Cd1 N1 Ti3 [No. 221] by PET-OMat-S (machine-learned potential) => volume of the unit cell 73.45 Å³, number of atoms in the cell 5